| Formula | Space group | Case | Functional | D(E) averaged from about 0.2 eV below to about 0.2 eV above EF [states/eV per atom] |
|---|---|---|---|---|
| HfTi₄C₅(100) | C2/m, No. 12 | 8.9 Å film | HISS | 0.355 |